formula & space group & method & remark & result \\
\hline
Sc$_{4}$FePt & C2/c & DFT (r2SCAN) & - & unit cell volume 486.5 Å³; number of formula units Z 4 \\
Co$_{4}$Al$_{3}$Ge & Pmmm & HSEsol & doubtful & unit cell volume (8 atoms) 89.54 Å³ \\
ordered RhCd$_{0.125}$Zn$_{0.875}$Sb & R$\bar{3}$m & r2SCAN+rVV10 & - & unit cell volume (hexagonal axes, 72 atoms) 1328 Å³ \\
CdMgSSe & R3m & SevenNet-l3i5+D3(BJ) (machine-learned potential) & - & unit cell volume (hexagonal axes) 306.4 Å³; number of formula units Z 3 \\
Al$_{4}$Ni & C2/m & DFT (r2SCAN) & - & volume of the unit cell 151.7 Å³; number of formula units Z 2 \\
MnSe & R$\bar{3}$m & PET-OMat-S (machine-learned potential) & - & volume of the unit cell (hexagonal axes, 6 atoms) 119.6 Å³ \\
P & Pm & r2SCAN+rVV10 & - & volume of the conventional unit cell (10 atoms) 246.9 Å³; volume per atom 24.69 Å³ \\
Ca$_{3}$As$_{2}$O$_{8}$ & R$\bar{3}$m & DFT-PBEsol & - & volume of the conventional unit cell (hexagonal axes, 39 atoms) 491.9 Å³; volume per atom 12.61 Å³ \\
NiCu$_{5}$ & P2/m & SevenNet-0 (machine-learned potential) & - & unit cell volume 69.28 Å³; number of atoms in the cell 6; volume per atom 11.55 Å³ \\
KSnTe$_{2}$ & I4/mcm & DFT (r2SCAN) & - & volume of the unit cell 566.7 Å³; number of formula units Z 4; volume per atom 35.42 Å³ \\
MoCrS$_{6}$ & Fm$\bar{3}$m & PET-OMat-S (machine-learned potential) & - & unit cell volume (Z = 4) 771.2 Å³; volume per atom 24.10 Å³ \\
Ba$_{2}$Pt$_{2}$SnSbGe$_{4}$ & Amm2 & HSE12s+SOC & - & unit cell volume (Z = 2) 465.5 Å³ \\
BaZrIrAl & F$\bar{4}$3m & MACE-MPA-0 (machine-learned potential) & - & unit cell volume 334.0 Å³; number of atoms in the cell 16 \\
Nb2AsP & Imm2 & DFT-PBE & - & unit cell volume 134.8 Å³; number of formula units Z 2 \\
Y$_{2}$Ga$_{3}$AlN$_{6}$ & P3m1 & DFT-PBEsol & - & unit cell volume 130.2 Å³; number of formula units Z 1 \\
IrNiSi & P4/nmm & PET-OMat-S (machine-learned potential) & - & cell volume 75.53 Å³; number of formula units Z 2 \\
cubic LaAlO$_{3}$ & - & DFT (r2SCAN) & - & conventional cell volume (Z = 1) 54.30 Å³ \\
MnCoSi & I4mm & DFT-PBEsol & - & unit cell volume 63.85 Å³; number of atoms in the cell 6 \\
V7Pt & Im-3m & DFT (LDA) & - & volume of the unit cell (16 atoms) 203.2 Å³ \\
Zr4Si3Sb5 & P-4m2 & DFT (r2SCAN) & - & volume of the unit cell 255.7 Å³; number of atoms in the cell 12 \\
ScZnIn & P-62m & DFT (r2SCAN) & - & unit cell volume 177.2 Å³; number of formula units Z 3 \\
Mg$_{2}$Cd$_{3}$Te$_{5}$ & I$\bar{4}$m2 & DFT (r2SCAN) & - & volume of the unit cell 693.2 Å³; number of formula units Z 2 \\
CuCdZnF$_{6}$ & P$\bar{3}$1c & DFT (r2SCAN) & - & cell volume 227.7 Å³; number of formula units Z 2; volume per atom 12.65 Å³ \\
ZrWMo$_{2}$Si$_{8}$ & P4/mmm & DFT (r2SCAN) & - & unit-cell volume 169.2 Å³; number of atoms in the cell 12 \\
CsLaP$_{4}$O$_{12}$ & P2$_{1}$ & DFT (r2SCAN) & - & unit-cell volume (Z = 2) 594.4 Å³ \\
Pd3Pt3SnSi2 & P-6 & DFT (r2SCAN) & - & volume of the unit cell 138.2 Å³; number of atoms in the cell 9 \\
In$_{4}$AlPN$_{4}$ & Imm2 & PET-MAD-S 1.6 (machine-learned potential) & - & volume of the unit cell (20 atoms) 323.6 Å³ \\
ordered Ga$_{0.4}$Al$_{0.6}$P$_{0.8}$As$_{0.2}$ & R3m & DFT-PBEsol & - & volume of the unit cell (hexagonal axes, 30 atoms) 624.3 Å³ \\
Mg$_{4}$ZnSe$_{5}$ & Cmc2$_{1}$ & r2SCAN+rVV10 & - & conventional cell volume 1012 Å³; number of formula units Z 4 \\
YBiO$_{2}$S & P3m1 & hybrid DFT (HSE06) & - & conventional cell volume (5 atoms) 86.50 Å³ \\
SrH$_{2}$PbO$_{2}$BrCl & Cm & AM05 & - & unit cell volume (16 atoms) 301.4 Å³ \\
wurtzite MgTe & P63mc & PET-OMat-S (machine-learned potential) & - & unit-cell volume (Z = 2) 138.1 Å³ \\